DFT results

r2SCAN meta-GGA predicts that A15 V3Sb (Pm-3n) has a unit cell volume (8 atoms) of 118.0 Å³ and a volume per atom of 14.75 Å³. r²SCAN+rVV10 gives Cs2YbCl4 (I4/mmm) a unit cell volume (14 atoms) of 485.8 Å³. PBE+D3(BJ) gives W3MoS2O6 (Cm) a unit cell volume (24 atoms) of 320.0 Å³. r2SCAN meta-GGA predicts that Cd(IO3)2 (P21) has a unit cell volume (18 atoms) of 291.1 Å³. r2SCAN meta-GGA predicts that lithium nickel boride (LiNi₂B) (R3̄m) has a unit cell volume (hexagonal axes, 36 atoms) of 365.0 Å³ and a volume per atom of 10.14 Å³. r²SCAN+rVV10 predicts that C₁₁H₁₃Cl₂N₃O₈ (P2₁) has a unit cell volume of 737.0 Å³ and a number of formula units Z of 2. r2SCAN meta-GGA predicts that Sc₄ZnGa intermetallic (P4mm) has a unit cell volume (6 atoms) of 128.6 Å³. PET-MAD-S 1.6 (machine-learned potential) gives Pt₂In₃Sn intermetallic (R3m) a unit cell volume (hexagonal axes) of 395.7 Å³, a number of formula units Z of 3 and a volume per atom of 21.98 Å³. MACE-MPA-0+D3(BJ) (machine-learned potential) gives SnSiO4 (P-421m) a unit cell volume of 120.0 Å³ and a number of atoms in the cell of 12. SCAN predicts that ordered AlP₀.₆Sb₀.₄ (R3m) has a unit cell volume (hexagonal axes) of 712.2 Å³ and a number of atoms in the cell of 30. r2SCAN meta-GGA predicts that BaSr₃Mg₂Si₄O₁₄ (Cm) has a unit cell volume of 680.3 Å³ and a number of formula units Z of 2. r2SCAN meta-GGA predicts that ScCo₃Ga₂ intermetallic (P6/mmm) has a unit cell volume of 252.4 Å³ and a number of formula units Z of 3. HSE06 hybrid DFT predicts that BaTiO3 (C2/c) has a unit cell volume of 716.0 Å³ and a number of formula units Z of 8. vdW-DF-cx gives Mg₂Bi₂S₄BrCl (Cm) a unit cell volume of 456.4 Å³, a number of formula units Z of 2 and a volume per atom of 22.82 Å³. r²SCAN+rVV10 predicts that Li₄BaCd intermetallic (P4/nmm) has a unit cell volume of 318.8 Å³, a number of atoms in the cell of 12 and a volume per atom of 26.57 Å³. PET-OMat-S (machine-learned potential) gives lutetium cobalt manganese silicide (LuCoMnSi₂) (I4̄m2) a unit cell volume of 147.8 Å³ and a number of atoms in the cell of 10. r²SCAN+U gives Ba2Ni2TeIO12 (C2) a unit cell volume (Z = 2) of 526.0 Å³. MACE-MPA-0 (machine-learned potential) predicts that Cd₄S₃Se (I4/mmm) has a unit cell volume of 345.1 Å³ and a number of formula units Z of 2. PET-OMat-S (machine-learned potential) predicts that Mg₂Sr intermetallic (I4₁/amd) has a unit cell volume of 374.0 Å³, a number of formula units Z of 4 and a volume per atom of 31.17 Å³. r2SCAN meta-GGA predicts that TaNb₃B₄O₁₆ (P4̄m2) has a unit cell volume of 212.9 Å³, a number of formula units Z of 1 and a volume per atom of 8.870 Å³. r²SCAN+rVV10 gives ThSiO₄ (I4₁/amd) a unit cell volume of 321.4 Å³ and a number of atoms in the cell of 24. GGA-PBEsol predicts that EuY₂O₄I (P4/mmm) has a unit cell volume of 142.5 Å³ and a number of formula units Z of 1. r2SCAN meta-GGA predicts that Ba₂ZnAl₅ intermetallic (Cmcm) has a unit cell volume of 801.9 Å³ and a number of atoms in the cell of 32. GGA-PBE gives IrSbS (Pmn2₁) a unit cell volume (6 atoms) of 119.4 Å³ and a volume per atom of 19.90 Å³. r2SCAN meta-GGA predicts that La₃Pt₃Bi₄ intermetallic (I4̄3d) has a unit cell volume of 1070 Å³ and a number of formula units Z of 4. GGA-PBEsol predicts that titanium nitride (Ti₃N) (R3̄c) has a unit cell volume (hexagonal axes, 24 atoms) of 322.2 Å³ and a volume per atom of 13.43 Å³. HSE06 hybrid DFT gives Rb2Pt3S4 (Fmmm) a unit cell volume of 933.8 Å³ and a number of formula units Z of 4. DFT-LDA predicts that ordered Cd₀.₅Zn₀.₅S (P3m1) has a unit cell volume (12 atoms) of 255.5 Å³. r2SCAN meta-GGA gives SrRhO3 (Pm-3m) a unit cell volume of 61.30 Å³ and a number of atoms in the cell of 5. r2SCAN meta-GGA predicts that NaBi2InO6 (R3) has a unit cell volume (hexagonal axes, 60 atoms) of 829.2 Å³ and a volume per atom of 13.82 Å³. PET-MAD-S 1.6 (machine-learned potential) gives antifluorite Li2Te (Fm-3m) a unit cell volume (12 atoms) of 274.0 Å³. r²SCAN+rVV10 predicts that bismuth indium aluminum selenide (BiIn₂AlSe₆) (C2/c) has a unit cell volume (Z = 4) of 1159 Å³ and a volume per atom of 28.97 Å³.